DFT results

Calculations on a two-dimensional crystal of VSe2H (two layers, parallel, Se over V) with rVV10 yield a binding energy of the two layers of 0.431 J/m².